First-principles data

- Cs2LiAlAsP in P-1: r2SCAN+rVV10 unit cell volume 388.7 Å³, number of formula units Z 2
- Sc2PtAu in P4/mmm: r2SCAN conventional cell volume 148.2 Å³, number of formula units Z 2, volume per atom 18.53 Å³
- Zr₄RbS₈ in I4/m, no. 87: r2SCAN+rVV10 unit cell volume 625.6 Å³, number of atoms in the cell 26
- scandium orthotantalate (ScTaO₄) in Pmn2₁, no. 31: PBEsol unit cell volume (12 atoms) 232.1 Å³
- CdHg₂Te₃ in P3̄m1, no. 164: LDA unit-cell volume 160.2 Å³, number of formula units Z 1
- CaAs₂ in P2₁/m, no. 11: PBEsol volume of the conventional unit cell (Z = 2) 132.5 Å³
- Bi₂Gd₁₆O₂₇ in C2/m, no. 12: r2SCAN cell volume (90 atoms) 1311 Å³
- CdZnGeSe₄ in I4̄, no. 82: r2SCAN conventional cell volume (Z = 2) 371.9 Å³